the KLi2BO3(010) surface (Pnma) (terminated by Li over O, from the bulk band edges) was studied in HSE06, where its surface ionisation energy equals 5.91 eV.

the NaGeBO4(100) surface (I-4) was studied in r2SCAN, where its surface ionisation energy equals 6.74 eV.

the Ba2Mg2P3(001) surface (C2/m) (terminated by P over Ba, from the bulk band edges) was studied in HSE06, where its surface ionisation energy equals 3.15 eV.

the MgAl2SiN4(010) surface (Pc) was studied in r2SCAN, where its surface ionisation energy equals 4.92 eV.

Within HSE06, the Ca(H2PO4)2·H2O(001) surface (P-1) (terminated by H over H and O, from the bulk band edges) is found to have a surface ionisation energy of 8.49 eV.

Within HSE06, the CuInSiTe4(001) surface (I-4) (terminated by half a layer of Si over 2 Te, from the bulk band edges) is found to have a surface ionisation energy of 5.55 eV.

the FeZrNbO6(110) surface (P4_2nm) was studied in r2SCAN+U, where its surface ionisation energy equals 7.25 eV.

the Mg3SbN(110) surface (Pm-3m) (terminated by half a layer of Mg over MgSbN, from the bulk band edges) was studied in HSE06, where its surface ionisation energy equals 3.32 eV.